Q: What does DFT (r2SCAN) give for Na3TlCeO5 in C2/m?
A: The unit-cell volume is 550.8 Å³ and the number of formula units Z is 4.

Task: estimate the DFT (r2SCAN) result for Ta2V3Fe in R-3m.
Answer: unit-cell volume (hexagonal axes) 259.7 Å³ and number of atoms in the cell 18

Task: estimate the MACE-MPA-0 (machine-learned potential) result for Mn4Pd3Ni in I4/mmm (remark: doubtful: it relaxed to a cell whose proportions differ from the given one's by over 8%).
Answer: unit-cell volume 233.5 Å³ and number of atoms in the cell 16

Task: estimate the MACE-MPA-0 (machine-learned potential) result for InAlO3 in P6_3/mmc.
Answer: unit-cell volume (10 atoms) 112.3 Å³ and volume per atom 11.23 Å³

Task: estimate the DFT-PBEsol result for CdAgCl3 in P-31m.
Answer: unit-cell volume (10 atoms) 240.8 Å³ and volume per atom 24.08 Å³

Q: What does DFT-PBEsol give for LaZr2Pd2 in I4/mmm?
A: The unit-cell volume (Z = 2) is 228.3 Å³ and the volume per atom is 22.83 Å³.

Q: What does r²SCAN+rVV10 give for C17H14N2O3 in P-1?
A: The unit-cell volume is 650.9 Å³, the number of formula units Z is 2 and the volume per atom is 9.040 Å³.

Q: What does PET-OMAD-S (machine-learned potential) give for Pb5SnS4Se2 in P-3m1?
A: The unit-cell volume (Z = 1) is 314.8 Å³.

Task: estimate the MACE-MPA-0 (machine-learned potential) result for CrIr4 in I4/m.
Answer: unit-cell volume 140.7 Å³, number of atoms in the cell 10 and volume per atom 14.07 Å³

Task: estimate the PET-OMAD-S (machine-learned potential) result for LaInS2 in Amm2.
Answer: unit-cell volume 185.1 Å³ and number of atoms in the cell 8

Q: What does PET-OMat-S (machine-learned potential) give for Fe3CoS2Se2 in Pm?
A: The unit-cell volume (8 atoms) is 107.8 Å³.

Q: What does DFT (r2SCAN) give for InAlSb2 in Cm?
A: The unit-cell volume is 204.5 Å³ and the number of atoms in the cell is 8.

Q: What does DFT (LDA) give for dicobalt boride (Co2B) in I4/mcm?
A: The unit-cell volume is 97.44 Å³, the number of formula units Z is 4 and the volume per atom is 8.120 Å³.

Task: estimate the PET-OMAD-S+D3(BJ) (machine-learned potential) result for cubic zinc monoselenide.
Answer: unit-cell volume (Z = 4) 173.3 Å³ and volume per atom 21.66 Å³

Task: estimate the DFT-PBE result for La2ScTiO6 in P4/mmm.
Answer: unit-cell volume 129.8 Å³ and number of atoms in the cell 10

Q: What does DFT (r2SCAN) give for SrIrGa4 in Pmma?
A: The unit-cell volume is 234.2 Å³, the number of formula units Z is 2 and the volume per atom is 19.52 Å³.

Q: What does DFT-PBEsol give for Ra2AcBiO6 in Fm-3m?
A: The unit-cell volume is 724.4 Å³ and the number of formula units Z is 4.

Task: estimate the HISS result for Ge2AsP in I4_1md.
Answer: unit-cell volume (16 atoms) 298.6 Å³

Q: What does hybrid DFT (HSE06) give for Sr2Ir in Fm-3m?
A: The unit-cell volume (Z = 4) is 380.0 Å³ and the volume per atom is 31.67 Å³.

Task: estimate the hybrid DFT (HSE06) result for NaLiCu2Br4 in I222.
Answer: unit-cell volume 456.8 Å³, number of formula units Z 2 and volume per atom 28.55 Å³

Task: estimate the PET-OMat-S (machine-learned potential) result for PbHf2SiO8 in Pm.
Answer: unit-cell volume 143.5 Å³ and number of atoms in the cell 12

Task: estimate the DFT (r2SCAN) result for Cs4Ca2TeS3 in Cm.
Answer: unit-cell volume (20 atoms) 823.9 Å³ and volume per atom 41.19 Å³

Q: What does PET-OMat-S (machine-learned potential) give for Ga8N5P3 in P3m1?
A: The unit-cell volume is 237.3 Å³, the number of atoms in the cell is 16 and the volume per atom is 14.83 Å³.

Q: What does DFT (r2SCAN) give for Co10OsB3 in Fm-3m?
A: The unit-cell volume (112 atoms) is 1111 Å³.

Task: estimate the hybrid DFT (HSE06) result for phenakite-type Be2GeO4.
Answer: unit-cell volume (hexagonal axes, 126 atoms) 1184 Å³ and volume per atom 9.400 Å³

Task: estimate the r²SCAN+rVV10 result for Cs4GeBr6 in R-3c.
Answer: unit-cell volume (hexagonal axes) 2653 Å³, number of atoms in the cell 66 and volume per atom 40.20 Å³

Task: estimate the hybrid DFT (HSE06) result for YUO4 in I4_1/amd.
Answer: unit-cell volume (24 atoms) 300.5 Å³

Q: What does DFT (r2SCAN) give for Pb4TeSe3 in C2/m?
A: The unit-cell volume is 492.2 Å³, the number of atoms in the cell is 16 and the volume per atom is 30.76 Å³.

Q: What does MACE-MPA-0 (machine-learned potential) give for AgCrTe2 in Cm (remark: not the ground state)?
A: The unit-cell volume is 214.0 Å³, the number of atoms in the cell is 8 and the volume per atom is 26.75 Å³.

Q: What does DFT (r2SCAN) give for sodium hydride (NaH) in P6_3/mmc?
A: The unit-cell volume (Z = 2) is 55.60 Å³.

Q: What does r²SCANh give for rock salt calcium monotelluride in Fm-3m?
A: The unit-cell volume (8 atoms) is 260.1 Å³ and the volume per atom is 32.51 Å³.

Task: estimate the r²SCAN+rVV10 result for Sr2C6P in P-3m1.
Answer: unit-cell volume (Z = 1) 135.6 Å³